Calculations on BaPtCuIn5 (space group Imm2) with DFT (r2SCAN) yield a field gradient Vzz (Ba) of 7.77 ×10²¹ V/m², a field gradient's asymmetry (Ba) of 0.07, a quadrupole coupling size (Ba) of 44.3 MHz, a highest NQR line (Ba) of 22.2 MHz, a field gradient Vzz (Cu) of 1.19 ×10²¹ V/m² and a field gradient's asymmetry (Cu) of 0.43.
With r2SCAN+rVV10, we obtain for BiIn2CrS6 (space group P21/m) a field gradient Vzz (Bi) of -22.4 ×10²¹ V/m², a field gradient's asymmetry (Bi) of 0.76, a quadrupole coupling size (Bi) of 229 MHz, a highest NQR line (Bi) of 36.3 MHz, a field gradient Vzz (Cr) of 4.93 ×10²¹ V/m² and a field gradient's asymmetry (Cr) of 0.12.
With DFT (r2SCAN), we obtain for YCm4N5 (space group I4/m, #87) a field gradient Vzz (Y) of 1.83 ×10²¹ V/m² and a field gradient's asymmetry (Y) of 0.00.
With DFT (r2SCAN), we obtain for SrZn3Al (space group I4mm, #107) a field gradient Vzz (Sr) of 1.73 ×10²¹ V/m², a field gradient's asymmetry (Sr) of 0.00, a quadrupole coupling size (Sr) of 12.8 MHz, a highest NQR line (Sr) of 2.13 MHz, a field gradient Vzz (Al) of 0.67 ×10²¹ V/m² and a field gradient's asymmetry (Al) of 0.00.
Calculations on Y4Mg5Ag (space group C2/m, #12) with DFT (r2SCAN) yield a field gradient Vzz (Ag) of 4.11 ×10²¹ V/m² and a field gradient's asymmetry (Ag) of 0.11.
Calculations on PaHBr2 (space group R3m, #160) with r2SCAN+rVV10 yield a field gradient Vzz (H) of -0.47 ×10²¹ V/m², a field gradient's asymmetry (H) of 0.00, a quadrupole coupling size (H) of 0.033 MHz and a highest NQR line (H) of 0.025 MHz.
Calculations on KNI (space group P21/c) with r2SCAN+rVV10 yield a field gradient Vzz (K) of 0.70 ×10²¹ V/m², a field gradient's asymmetry (K) of 0.15, a quadrupole coupling size (K) of 1.03 MHz, a highest NQR line (K) of 0.516 MHz, a field gradient Vzz (N) of -11.1 ×10²¹ V/m² and a field gradient's asymmetry (N) of 0.00.
Calculations on SrSe3 (space group Pc, #7) with r2SCAN+rVV10 yield a field gradient Vzz (Sr) of -3.13 ×10²¹ V/m², a field gradient's asymmetry (Sr) of 0.25, a quadrupole coupling size (Sr) of 23.1 MHz and a highest NQR line (Sr) of 3.82 MHz.
With DFT (r2SCAN), we obtain for Zr4N (space group Cmce, #64) a field gradient Vzz (N) of 0.34 ×10²¹ V/m², a field gradient's asymmetry (N) of 0.41, a quadrupole coupling size (N) of 0.166 MHz and a highest NQR line (N) of 0.142 MHz.
Calculations on Tl2MgCoF6 (space group Fm-3m, #225) with r2SCAN+U yield a field gradient Vzz (Tl) of 0.00 ×10²¹ V/m², a field gradient Vzz (Mg) of -0.043 ×10²¹ V/m², a field gradient's asymmetry (Mg) of 0.05, a quadrupole coupling size (Mg) of 0.209 MHz, a highest NQR line (Mg) of 0.063 MHz and a field gradient Vzz (Co) of 8.92 ×10²¹ V/m².
With DFT (r2SCAN), we obtain for Li4PtGeO6 (space group C2, #5) a field gradient Vzz (Ge) of 1.67 ×10²¹ V/m², a field gradient's asymmetry (Ge) of 0.69, a quadrupole coupling size (Ge) of 7.92 MHz and a highest NQR line (Ge) of 1.27 MHz.
Calculations on V2FeNi (space group P4/mmm, #123) with DFT (r2SCAN) yield a field gradient Vzz (Ni) of 0.08 ×10²¹ V/m², a field gradient's asymmetry (Ni) of 0.00, a quadrupole coupling size (Ni) of 0.323 MHz and a highest NQR line (Ni) of 0.161 MHz.
Calculations on NaAgCu2Cl4 (space group I-42m) with DFT (r2SCAN) yield a field gradient Vzz (Cu) of 1.24 ×10²¹ V/m², a field gradient's asymmetry (Cu) of 0.00, a quadrupole coupling size (Cu) of 6.62 MHz, a highest NQR line (Cu) of 3.31 MHz, a field gradient Vzz (Cl) of -6.88 ×10²¹ V/m² and a field gradient's asymmetry (Cl) of 0.31.
Calculations on Ba(H2PO2)2 (space group Ccce, #68) with r2SCAN+rVV10 yield a field gradient Vzz (Ba) of 7.36 ×10²¹ V/m², a field gradient's asymmetry (Ba) of 0.11, a quadrupole coupling size (Ba) of 42.0 MHz, a highest NQR line (Ba) of 21.0 MHz, a field gradient Vzz (H) of 1.67 ×10²¹ V/m² and a field gradient's asymmetry (H) of 0.02.
Calculations on BaSrAm2O6 (space group P2_1/m, #11) with DFT (r2SCAN) yield a field gradient Vzz (Ba) of -6.42 ×10²¹ V/m², a field gradient's asymmetry (Ba) of 0.31, a quadrupole coupling size (Ba) of 36.7 MHz, a highest NQR line (Ba) of 18.6 MHz, a field gradient Vzz (Sr) of -6.48 ×10²¹ V/m² and a field gradient's asymmetry (Sr) of 0.12.
With DFT (r2SCAN), we obtain for Au6InSb (space group P4/mmm, #123) a field gradient Vzz (In) of -1.40 ×10²¹ V/m², a field gradient's asymmetry (In) of 0.00, a quadrupole coupling size (In) of 26.2 MHz, a highest NQR line (In) of 4.36 MHz, a field gradient Vzz (Sb) of 4.54 ×10²¹ V/m² and a field gradient's asymmetry (Sb) of 0.00.
Calculations on V4Mo2Al3C3 (space group C2/c, #15) with DFT (r2SCAN) yield a field gradient Vzz (Mo) of 3.32 ×10²¹ V/m², a field gradient's asymmetry (Mo) of 0.18, a quadrupole coupling size (Mo) of 1.77 MHz and a highest NQR line (Mo) of 0.527 MHz.
Calculations on RbKPb2Bi2 (space group Imm2, #44) with r2SCAN+rVV10 yield a field gradient Vzz (Rb) of -0.61 ×10²¹ V/m², a field gradient's asymmetry (Rb) of 0.63, a quadrupole coupling size (Rb) of 1.97 MHz, a highest NQR line (Rb) of 1.05 MHz, a field gradient Vzz (K) of 0.42 ×10²¹ V/m² and a field gradient's asymmetry (K) of 0.52.
Calculations on V4Co2Si5 (space group Ibam, #72) with DFT (r2SCAN) yield a field gradient Vzz (Co) of -4.21 ×10²¹ V/m², a field gradient's asymmetry (Co) of 0.09, a quadrupole coupling size (Co) of 42.7 MHz and a highest NQR line (Co) of 9.15 MHz.
With r2SCAN+rVV10, we obtain for RbGd2Ag3Te5 (space group Cmcm, #63) a field gradient Vzz (Rb) of 1.07 ×10²¹ V/m², a field gradient's asymmetry (Rb) of 0.82, a quadrupole coupling size (Rb) of 3.46 MHz, a highest NQR line (Rb) of 1.91 MHz, a field gradient Vzz (Gd) of -5.42 ×10²¹ V/m² and a field gradient's asymmetry (Gd) of 0.40.
Calculations on TbFe2Si2 (space group I4/mmm, #139) with DFT (r2SCAN) yield a field gradient Vzz (Fe) of -1.06 ×10²¹ V/m², a field gradient's asymmetry (Fe) of 0.00, a field gradient Vzz (Si) of 1.56 ×10²¹ V/m² and a field gradient's asymmetry (Si) of 0.00.
With DFT (r2SCAN), we obtain for LaRh2Ge (space group Cmcm) a field gradient Vzz (La) of -3.02 ×10²¹ V/m², a field gradient's asymmetry (La) of 0.99, a quadrupole coupling size (La) of 15.0 MHz, a highest NQR line (La) of 2.88 MHz, a field gradient Vzz (Ge) of -3.83 ×10²¹ V/m² and a field gradient's asymmetry (Ge) of 0.00.
Calculations on HgAsBr (space group P2_1/m, #11) with r2SCAN+rVV10 yield a field gradient Vzz (As) of -10.4 ×10²¹ V/m², a field gradient's asymmetry (As) of 0.03, a quadrupole coupling size (As) of 78.6 MHz, a highest NQR line (As) of 39.3 MHz, a field gradient Vzz (Br) of 11.3 ×10²¹ V/m² and a field gradient's asymmetry (Br) of 0.92.
With r2SCAN+rVV10, we obtain for HgAlTeI (space group P3m1, #156) a field gradient Vzz (Al) of -1.58 ×10²¹ V/m², a field gradient's asymmetry (Al) of 0.00, a quadrupole coupling size (Al) of 5.59 MHz, a highest NQR line (Al) of 1.68 MHz, a field gradient Vzz (Te) of -17.9 ×10²¹ V/m² and a field gradient's asymmetry (Te) of 0.00.